Calculated properties

Cl in dilute solid solution in Hf3InN2 in P63/mmc was studied in DFT-PBEsol, where its heat of solution of Cl on N's site equals 0.51 eV, its heat of solution of Cl on N's site at saturation equals 2.90 eV and its change of volume by one atom of Cl on N's site equals 10.9 Å³.